DFT results

We ran r²SCAN on Ga₆Sr₄O₁₂S (I4̄3m, no. 217) (+1.5% biaxial strain parallel to (001)) and found that its strain energy per atom is 1.741 meV/atom and its direction-averaged in-plane stress σ_ip (positive for tension) is 1.058 GPa.
We ran GGA-PBEsol on BiO2 (C2/c) (+1% uniaxial strain along [001]) and found that its strain energy per atom is 0.430 meV/atom and its uniaxial normal stress (compression negative) is 0.946 GPa.